Calculated properties

Ti2ZnSn (I4/mmm); DFT (r2SCAN); quadrupole coupling size (Zn) 19.3 MHz; highest NQR line (Zn) 5.80 MHz; field gradient Vzz (Sn) -12.7 ×10²¹ V/m²; field gradient's asymmetry (Sn) 0.00
LiSr2Si3 (Fddd); DFT (r2SCAN); colour CIELAB (L*) 67; colour CIELAB (a*) -1; colour CIELAB (b*) -3; colour CIELAB (C*) 4
Zn2CrSbO6 (P21/m); r2SCAN+U; bulk over shear modulus 2.07; longitudinal sound speed 7.15 km/s; transverse sound speed 3.87 km/s; mean sound speed 4.32 km/s; Debye temperature 593 K; minimum lattice thermal conductivity 1.8 W/(m K)
Fm-3m Mg2Si(111) on Pnma Sb2S3(100); r2SCAN+rVV10 with HSE06 band edges; valence offset (film less substrate) 1.46 eV; conduction offset (film less substrate) 0.21 eV
TlAs (P4/nmm); r2SCAN+rVV10; exfoliation energy 50.2 meV/Å²; exfoliation energy without the dispersion term 32.07 meV/Å²
LaSF (001) [P4/nmm] on Ba2ZnO3 (001) [C2/c]; r2SCAN+rVV10; work of separation 0.88 J/m²; shortest distance across 2.19 Å; interface dipole 2.47 eV
V6PtAs (Pm-3); DFT (r2SCAN); magnetic moment 0.0 μB per atom
Rb2TiBr5 (Pmmm); r2SCAN+U+rVV10; distance to the next valence band of its spin 0.45 eV
Fe9ZnGe2 (I4/mmm); DFT (r2SCAN); density 8.16 g/cm³
AgIrO3 (Pmma); r2SCANh; largest atomic moment 0.70 μB; magnetisation 0.00 T; lead of parallel spins over the best other order -208 meV per magnetic atom
Pd4Ag3Zn (I4/mmm); DFT (r2SCAN); elastic constant (C11) 221 GPa; elastic constant (C12) 67.7 GPa; elastic constant (C13) 134 GPa; elastic constant (C33) 154 GPa; elastic constant (C44) 76.8 GPa; elastic constant (C66) 13.3 GPa
NiFeSnO4 (Imma); r2SCAN+U; field gradient Vzz (Ni) 1.70 ×10²¹ V/m²; field gradient's asymmetry (Ni) 0.12; quadrupole coupling size (Ni) 6.67 MHz; highest NQR line (Ni) 3.34 MHz; field gradient Vzz (Fe) 15.2 ×10²¹ V/m²; field gradient's asymmetry (Fe) 0.83
Zn4Ga7Al (P-3m1); DFT (r2SCAN); electrons per atom (filled shells, Zn 3d) 9.9; band centre from the Fermi level (filled shells, Zn 3d) -7.83 eV; electrons per atom (filled shells, Ga 4s) 1.3; band centre from the Fermi level (filled shells, Ga 4s) -5.92 eV; electrons per atom (filled shells, Ga 4p) 2.3; band centre from the Fermi level (filled shells, Ga 4p) -4.08 eV
Cd2SSe (I41/amd), +0.75% biaxial strain in the (001) plane; DFT (PBEsol); lowest optical phonon at the zone centre (negative if imaginary) 43.97 cm⁻¹
SnGeS3 (P21/c); r2SCAN+rVV10; rms displacement at 298 K (S, a) 0.122 Å; rms displacement at 298 K (S, b) 0.141 Å; rms displacement at 298 K (S, c) 0.114 Å
Cs3Tm11Te18 (C2/m); r2SCAN+rVV10 shifted to the HSE06 gap (remark: 4f levels left out); computed onset above band gap 0.57 eV; onset of direct absorption at 10 per μm 2.61 eV; direct absorption at 589 nm 1.1 per μm; efficiency of an ideal solar cell 0.5 μm thick by direct absorption 17.5 %
ScIn2AlN4 (R3m), (0001) biaxial strain, ε = -1%; DFT (PBEsol); energy relative to the unstrained cell 3.515 meV/atom; mean in-plane stress, positive in tension -4.836 GPa
KTl4I5 (Immm); r2SCAN+rVV10 shifted to the HSE06 gap; refractive index at long wavelengths 2.25; electronic permittivity 5.08; refractive index at 589 nm 2.41; birefringence at long wavelengths 0.026; birefringence at 589 nm 0.043; Abbe number 10
Sr2GeO4 (P21/c), Sr self-interstitial (Sr_i), in the growth environment that most promotes this defect; r2SCAN with HSE06 band edges (remark: further charges may be stable); formation energy with Fermi level in mid gap 2.51 eV
Rh (P63/mmc); DFT (r2SCAN); electrons per atom (filled shells, Rh 4d) 8.1; band centre from the Fermi level (filled shells, Rh 4d) -3.17 eV
PdPt15Zn4 (P4/mmm); DFT (r2SCAN); interband ε2 (3 eV) 13; interband ε2 (5 eV) 4.7
La6GeAs2S3 (C2/m); r2SCAN+rVV10; interband ε2 (3 eV) 7.1; interband ε2 (5 eV) 7.0
BeAsP (C2/c); hybrid DFT (HSE06); formation energy -0.3 eV per atom
TlCaPS4 (P21/m); r2SCAN+rVV10; computed band gap 2.4 eV
Ca2CoTaO6 (P21/m); r2SCAN+U; formation energy -2.8 eV per atom
Ru2GeSi (P4/mmm); DFT (r2SCAN); states at the Fermi level per eV per atom of its element (Ru 4d) 0.15; states at the Fermi level per eV per atom of its element (Ge 4s) 0.062; states at the Fermi level per eV per atom of its element (Ge 4p) 0.057; states at the Fermi level per eV per atom of its element (Si 3p) 0.062
Rh2TiSb (I4/mmm); DFT (r2SCAN); interband ε2 (3 eV) 24; interband ε2 (5 eV) 8.0
RuP3 (P-1), substitutional C on the P site (C_P), 2i site at (0.16, 0.78, 0.34), under the growth conditions most favorable for the defect; r2SCAN with HSE06 band edges; formation energy with Fermi level at valence band top (charge 0) 2.79 eV; formation energy with Fermi level at valence band top (charge -1) 2.83 eV
NaBa3SbO6 (R-3c); DFT (r2SCAN); strongest infrared line 334 cm-1; strongest infrared line's intensity 1913 km/mol; total infrared intensity 6993 km/mol; highest polar longitudinal frequency 604 cm-1
HfRuPtCu (Pmmm); DFT (r2SCAN); colour CIELAB (L*) 80; colour CIELAB (a*) -1; colour CIELAB (b*) 0.00; colour CIELAB (C*) 1
C22H13ClN2 (P-1); r2SCAN+rVV10; electrons per atom (filled shells, C 2p) 2.8; band centre from the valence band top (filled shells, C 2p) -4.80 eV; electrons per atom (filled shells, H 1s) 0.7; band centre from the valence band top (filled shells, H 1s) -5.81 eV; electrons per atom (filled shells, N 2p) 3.5; band centre from the valence band top (filled shells, N 2p) -3.76 eV
Ag2Ga2GeO6 (C2/m); hybrid DFT (HSE06); electronic permittivity 3.81; refractive index 1.95; birefringence 0.043; reflectance below the gap 0.104; electronic polarisability 16.1 Å³ per formula unit